{"compound": "trigonal AgBiHgI6", "space_group": "P312", "method": "r²SCAN+rVV10", "volume of the conventional unit cell (9 atoms) [Å³]": 334.5}